Formula  Symmetry  Case  Theory  Remark  Result
Ga2La4O9  P2_1/c, #14  n-type conduction  r2SCAN with spin–orbit coupling  -  Seebeck coefficient at 300 K (doping 1e+18 per cm³) -414 μV/K; Seebeck coefficient at 300 K (doping 1e+19 per cm³) -222 μV/K; Seebeck coefficient at 300 K (doping 1e+20 per cm³) -78 μV/K
FeYSi  P-62m, #189  -  DFT (r2SCAN)  -  nearest neighbours (Fe–Fe) 2.48 Å; nearest neighbours (Fe–Si) 2.51 Å; nearest neighbours (Y–Si) 2.85 Å
Mo2Lu2C3  C2/m, #12  -  WC  -  density of states within about 0.2 eV of the Fermi level 0.313 states/eV per atom
Se-In-Ge glass (17 at.% In and 15 at.% Ge, balance Se)  -  -  r2SCAN+rVV10  a learned potential made the glass  harmonic heat capacity (100 K) 0.209 J/(g K); harmonic heat capacity (150 K) 0.248 J/(g K); harmonic heat capacity (200 K) 0.266 J/(g K); harmonic heat capacity (250 K) 0.276 J/(g K); harmonic heat capacity (300 K) 0.282 J/(g K); harmonic heat capacity (400 K) 0.288 J/(g K)
Li3Fe2As3O12  P2_1/c, #14  -  r2SCAN+U  -  calculated band gap 2.92 eV
SrCoP2O7  P21/c  -  r2SCAN+U shifted to the HSE06 gap  -  onset of direct absorption at 1 per μm 5.00 eV; calculated onset above band gap 0.04 eV; onset of direct absorption at 10 per μm 7.03 eV; direct absorption at 589 nm 0.00 per μm; efficiency of an ideal solar cell 0.5 μm thick by direct absorption 0.0 %
NbZrMoN2  R3m, #160  on the lattice of HfZrNbN2  PBEsol+DMFT  -  largest lasting moment of a d shell in the paramagnet 0.171 μB; largest instantaneous moment of a d shell 1.806 μB; mass enhancement of the quasiparticles 1.145
BaK6Cl8  Fm-3m, #225  -  r2SCAN+rVV10  -  electrons per atom (filled shells, K 3p) 6.0; band centre from the valence band top (filled shells, K 3p) -10.85 eV; electrons per atom (filled shells, Ba 5p) 6.0; band centre from the valence band top (filled shells, Ba 5p) -9.82 eV; electrons per atom (filled shells, Cl 3p) 5.8; band centre from the valence band top (filled shells, Cl 3p) -0.44 eV
CrNbI6  Cm  -  r2SCAN+U+rVV10  -  electrons per atom (filled shells, Cr 3d) 4.7; band centre from the valence band top (filled shells, Cr 3d) -2.75 eV; electrons per atom (filled shells, Nb 4d) 4.0; band centre from the valence band top (filled shells, Nb 4d) -2.71 eV; electrons per atom (filled shells, I 5p) 5.2; band centre from the valence band top (filled shells, I 5p) -2.79 eV
Ni9ScSr2  R-3m, #166  -  DFT (r2SCAN)  -  mean Bader basin volume (Sr) 16.0 Å³; mean Bader basin volume (Sc) 11.4 Å³; mean Bader basin volume (Ni) 14.5 Å³
CuBiO4  Cmmm, #65  -0.5% biaxial strain in the (001) plane  PET-OMat-S (machine-learned potential)  without LO-TO splitting  highest zone-center phonon 551 cm-1
Pr3CBr5  P-1, #2  -  r2SCAN+rVV10  -  distance to the next valence band 1.26 eV
NbAg3S4  Pmn2_1, #31  -  r2SCAN shifted to the HSE06 gap  -  calculated onset above band gap 0.39 eV; onset of direct absorption at 10 per μm 2.53 eV; direct absorption at 589 nm 0.00 per μm; efficiency of an ideal solar cell 0.5 μm thick by direct absorption 11.7 %
ScAl3C3  P63/mmc  Al on C's site, site 4f at 1/3 2/3 0.09  r2SCAN with HSE06 band edges  further charges may be stable  transition level above valence band (+3/+2) 0.33 eV; transition level below conduction band (+3/+2) 0.42 eV; transition level above valence band (+2/+1) 0.36 eV; transition level below conduction band (+2/+1) 0.39 eV; transition level above valence band (+1/0) 0.41 eV; transition level below conduction band (+1/0) 0.33 eV
CdAg2GeS4  I-42m, #121  -  r2SCAN with spin–orbit coupling  -  valence spin splitting 1 meV; valence spin splitting coefficient α 0.08 eV Å; conduction spin splitting 0.00 meV; conduction spin splitting coefficient α 0.10 eV Å
Ca2YZn3  P4/mmm  -  DFT (r2SCAN)  -  interband ε2 (3 eV) 9.1; interband ε2 (5 eV) 4.4